At the r2SCAN with HSE06 band edges level, H at an interstitial site in orthorhombic CaTi2O5 [Pbam] (growth conditions most conducive to defect formation) shows a ΔEf(q = +1) with the Fermi energy at the VBM of -1.93 eV, a ΔEf(q = 0) with the Fermi energy at the VBM of 1.76 eV and a ΔEf(q = -1) with the Fermi energy at the VBM of 5.55 eV.
At the PET-OMAD-S (machine-learned potential) level, tetragonal NaTaN2 [I-42d] shows a bulk modulus K of 68 GPa.
At the r2SCAN shifted to the HSE06 gap level, vlasovite (Na2ZrSi4O11) [C2/c] shows a direct absorption onset at α = 1 μm⁻¹ of 6.94 eV, a theoretical absorption threshold measured from the band-gap energy of 0.52 eV, a direct absorption onset at α = 10 μm⁻¹ of 7.31 eV, a direct optical absorption coefficient α at λ = 589 nm of 0.00 per μm and an ideal PCE at 0.5 μm absorber thickness (direct transitions only) of 0.0 %.
At the DFT (r2SCAN) level, tetragonal Ti3Ru2Pd [P4/mmm] shows a theoretical band gap of 0.00 eV.
At the r2SCAN+U level, orthorhombic SrCoO3 [Cmc2_1] (remark: metallic, and in good metals electrons carry most of the heat) shows a ratio of bulk modulus to shear modulus of 1.61, a longitudinal speed of sound of 6.43 km/s, a transverse wave speed cT of 3.75 km/s, a mean acoustic wave velocity of 4.16 km/s, a Debye temp. of 550 K and a minimal lattice thermal conductivity (k_min) of 1.5 W/m-K.
According to DFT (r2SCAN), triclinic BiGeF5 [P1] (remark: signs depend on the cell's orientation) has a frequency-doubling coefficient d11 of -0.41 pm/V, a frequency-doubling coefficient d32 of 0.35 pm/V, a frequency-doubling coefficient d23 of -0.29 pm/V and a frequency-doubling coefficient d16 of -0.21 pm/V.
According to r2SCAN with HSE06 band edges, O on the F site in cubic ordered Ba0.25Sr0.75F2 [Pm-3m] has a number of unpaired electrons in the +2 charge state of 1, a number of unpaired electrons in the 0 charge state of 1 and a number of unpaired electrons in the -1 charge state of 0.00.
At the DFT (r2SCAN) level, trigonal Sn2WMoTe8 [P3m1] shows a near-Fermi-level density of states (DOS, window half-width ≈ 0.4 eV) of 0.362 states/eV per atom.
At the DFT (r2SCAN) level, tetragonal La4ScZn5 [P4/mmm] shows a bulk modulus K of 52 GPa.
At the DFT (r2SCAN) level, orthorhombic Ba2Y3Si2O8F5 [Pba2] (temp. 300 K) shows a grain-interior phonon thermal conductivity parallel to a at 100 nm grain size of 1.4 W/m-K, a b-axis κph within one 100 nm crystallite of 1.3 W/m-K and a κL ∥ c (within one 100 nm grain) of 1.1 W/m-K.
At the DFT (r2SCAN) level, rhombohedral Mg2RhGe [R3m] shows a Rh 4d orbital occupancy per atom of 8.7, a centre of gravity of the occupied Rh 4d states with respect to the Fermi energy of -2.53 eV, a Ge 4s orbital occupancy per atom of 1.6, a centre of gravity of the occupied Ge 4s states with respect to the Fermi energy of -9.17 eV, a Ge 4p orbital occupancy per atom of 3.6 and a centre of gravity of the occupied Ge 4p states with respect to the Fermi energy of -3.31 eV.
At the DFT (r2SCAN) level, monoclinic Sr3UO2(TeO3)4 [C2/c] shows an electron effective mass mn* (density of states) of 33 mₑ, a NC (300 K) of 4.7e+21 per cm³, an energy separation between the two lowest conduction bands of 0.00 eV, an effective mass (holes) of 9.6 mₑ, a valence-band density-of-states effective mass of 8.5 mₑ and an effective DOS Nv (T = 300 K) of 6.3e+20 per cm³.
At the DFT (r2SCAN) level, orthorhombic Sc6Ni2Au [Immm] shows a DOS(EF) (with SOC) of 1.02 per eV per atom.
According to DFT (r2SCAN), C40 NbSi2 [P6222] has a R(450 nm) of 53 %, a R(550 nm) of 52 %, a R(633 nm) of 48 % and a R(650 nm) of 47 %.
At the HISS level, orthorhombic TaMoRu2Au2 [Amm2] shows a theoretical band gap of 0.00 eV.
At the r2SCAN with HSE06 band edges level, Bi on Ca's site in CaBi2HfO6 [R3] (in the growth that favours it most) (remark: further charges may be stable) shows a formation energy for EF in the middle of the band gap of 0.17 eV.